Calculated properties

* Y8SbAs3Te4 (R-3m): r2SCAN+rVV10 11 component of the elastic stiffness tensor in Voigt notation 130 GPa, 12 component of the elastic stiffness tensor in Voigt notation 35.8 GPa, 13 component of the elastic stiffness tensor in Voigt notation 50.8 GPa, 33 component of the elastic stiffness tensor in Voigt notation 111 GPa, 44 component of the elastic stiffness tensor in Voigt notation 60.0 GPa, 14 component of the elastic stiffness tensor in Voigt notation -21.8 GPa